Calculated properties

crystal, symmetry, functional, unit cell volume (5 atoms) [Å³]
cubic barium zirconate, "Pm-3m, cubic", TM, 74.43